We ran Boltzmann equation in r2SCAN+U on Sr2Cu(SeO3)3 [P-1] and found that its coherence fraction κ_C/κ_L at 300 K (r2SCAN+U, BTE) is 24.71 % and its mean relative phonon linewidth at 300 K (r2SCAN+U) is 3.4 %.
We ran Boltzmann equation in r2SCAN+U on MgMnP2O7 [C2] and found that its coherence fraction κ_C/κ_L at 300 K (r2SCAN+U, BTE) is 22.51 % and its r2SCAN+U BTE mode-averaged phonon linewidth normalized by frequency at 300 K is 6.19 %.